DFT results

Q: What does a model fitted to full electron-phonon transport (PBEsol, on bands fitted to HSE06's) give for TlSmS2 (R-3m) (carriers: both)?
A: The optimized power factor S²σ for electron doping (directional mean, model calibrated on full matrix elements) is 13 μW/(cm K²) and the optimised power factor S²σ for hole doping (directional mean, model calibrated on full matrix elements) is 2.8 μW/(cm K²).